First-principles data

compound; method; remark; index of refraction (n) for 1550 nm light
non-crystalline As-Se-S-Si (31 at.% Se, 27 at.% S and 11 at.% Si, balance As); r2SCAN with HSE06's shift; a learned potential made the glass; 2.459